Simulation summary

monoclinic Ru2Ca2N3 [C2/m] was studied in DFT-PBEsol, where its unit cell volume (14 atoms) equals 196.8 Å³.